| crystal | symmetry | case | method | remark | result |
|---|---|---|---|---|---|
| LaAu2As2 | I4/mmm | - | r²SCAN | - | 4s orbital population per As atom (occupied states) 1.7; centre of gravity of the occupied As 4s states with respect to the Fermi energy -11.19 eV; 4p orbital population per As atom (occupied states) 3.7; centre of gravity of the occupied As 4p states with respect to the Fermi energy -3.75 eV |
| ZnSiAs2(100) (I-42d)/AlAs(100) (F-43m) heterojunction, fit 2 | - | - | HSE06 | not checked against measurements | valence-band offset (film minus the substrate) 0.37 eV; conduction-band offset (film minus the substrate) 0.08 eV |
| Ga2SnO4 | Ama2 | - | r²SCAN | - | Ga phonon band center 249 1/cm; Sn phonon band center 122 1/cm; O phonon band center 445 1/cm |
| CsNaGa2H8 | R-3 | - | r²SCAN | - | EFG asymmetry parameter η at the Ga site 0.00; Ga NQCC (absolute value) 3.70 MHz; position of the highest-frequency peak in the gallium NQR spectrum 1.85 MHz |
| ZnSnP2(101) (I-42d)/AgCoO2(10-10) (P6_3/mmc) heterojunction | - | - | r²SCAN+rVV10 with HSE06 band edges | - | valence-band offset (film minus the substrate) 1.07 eV; conduction-band offset (film minus the substrate) -0.00886 eV |
| UFe2Si2 | I4/mmm | - | r²SCAN | - | density of states at the Fermi level with spin-orbit coupling 0.56 per eV per atom |
| C24H37AuCl4O10 | P-1 | - | r²SCAN+rVV10 | - | hole effective mass along the a axis 8.4 m₀ |
| BaPr2MnS5 | I4/mcm | - | r²SCAN | - | formation enthalpy -2.13 eV/atom |
| Sr3ZnAl3Si2 | P-62m | - | MACE-MPA-0 (machine-learned potential) | - | elastic tensor component C44 35.94 GPa; ν (Hill average) 0.264; aggregate compressional wave velocity V_P 4.798 km s⁻¹; speed of sound (shear waves, polycrystal) 2.719 km s⁻¹; Debye temperature (elastic) 316.8 K |
| PbHfS3 | Pnma | holes | HSE06+SOC | - | thermopower at 900 K for a doping level of 1e+18 cm⁻³ 666 uV/K; thermopower at 900 K for a doping level of 1e+19 cm⁻³ 468 uV/K; thermopower at 900 K for a doping level of 1e+20 cm⁻³ 274 uV/K; thermopower at 900 K for a doping level of 1e+21 cm⁻³ 105 uV/K |
| amorphous O0.6667Ge0.3333 | - | vacant oxygen site, mean value for the sites sampled | HSE06 | this method failed its lab check; a learned potential made the glass; often metastable | acceptor ionization energy (0/-) 5.41 eV; (0/-) charge transition level below the CBM -0.18 eV |
| KBi4F13 | I-4 | S on F's site, site 8g at 0.12 0.77 0.28 | r²SCAN with HSE06 band edges | further charges may be stable | zero-phonon line energy E_ZPL for capture of an electron by the defect with charge 0 3.96 eV; relaxation energy for electron capture in charge state 0 1.31 eV; average phonon energy ⟨ħω⟩ for electron trapping at a defect of charge 0 35 meV; Huang–Rhys factor (lower bound) for electron capture in the 0 charge state 37.6; free-to-bound emission peak (radiative electron capture, initial q = 0) 2.65 eV |
| ScHf4Ir2Cu3Sn2Ge3 | C2 | - | r²SCAN | - | formation enthalpy -0.61 eV/atom |
| Er3NiAl3Ge2 | P-62m | - | r²SCAN | - | ρ_calc 7.78 g/cm^3; energy relative to the most stable decomposition products -36 meV/atom; density of states at the Fermi level 0.42 per eV per atom |
| Y5PtAg2 | Pbam | - | r²SCAN | - | Y 4d PDOS at E_F (states/eV/Y atom) 1.11; Pt 5d PDOS at E_F (states/eV/Pt atom) 0.11; Ag 4d PDOS at E_F (states/eV/Ag atom) 0.071 |
| CuAl5S8 thiospinel | - | - | r²SCAN | - | root-mean-square displacement of Cu along one axis at 298 K 0.098 angstrom; root-mean-square displacement of Al along one axis at 298 K 0.084 angstrom; root-mean-square displacement of S along one axis at 298 K 0.077 angstrom |